Zr₆PdZn (I4/mmm) by DFT (r2SCAN) → volume-normalised absorption cross-section of a small spherical particle in water over 400–700 nm 16 μm²/μm³, volume-normalised absorption cross-section of a small spherical particle in water over 700–1350 nm 3.6 μm²/μm³
RhGa₂Ge (Cmcm) by DFT (r2SCAN) → volume-normalised absorption cross-section of a small spherical particle in water over 400–700 nm 11 μm²/μm³, volume-normalised absorption cross-section of a small spherical particle in water over 700–1350 nm 3.0 μm²/μm³
Ca₃Co₄Si₄ (I-43m) by DFT (r2SCAN) → volume-normalised absorption cross-section of a small spherical particle in water over 400–700 nm 16 μm²/μm³, volume-normalised absorption cross-section of a small spherical particle in water over 700–1350 nm 7.4 μm²/μm³
Mg14AlSb (Amm2) by DFT (r2SCAN) → volume-normalised absorption cross-section of a small spherical particle in water over 400–700 nm 6.1 μm²/μm³, volume-normalised absorption cross-section of a small spherical particle in water over 700–1350 nm 1.3 μm²/μm³
Y₃AuAl₃Ge₂ (P-62m) by DFT (r2SCAN) → volume-normalised absorption cross-section of a small spherical particle in water over 400–700 nm 11 μm²/μm³, volume-normalised absorption cross-section of a small spherical particle in water over 700–1350 nm 4.4 μm²/μm³
Hf₂PdAl₈ (P4/mmm) by DFT (r2SCAN) → volume-normalised absorption cross-section of a small spherical particle in water over 400–700 nm 13 μm²/μm³, volume-normalised absorption cross-section of a small spherical particle in water over 700–1350 nm 5.1 μm²/μm³
Ac2RhBr (R-3m) by r2SCAN+rVV10 → volume-normalised absorption cross-section of a small spherical particle in water over 400–700 nm 17 μm²/μm³, volume-normalised absorption cross-section of a small spherical particle in water over 700–1350 nm 8.6 μm²/μm³
NiMn₂Se₄ (Fd-3m) by DFT (r2SCAN) → volume-normalised absorption cross-section of a small spherical particle in water over 400–700 nm 18 μm²/μm³, volume-normalised absorption cross-section of a small spherical particle in water over 700–1350 nm 12 μm²/μm³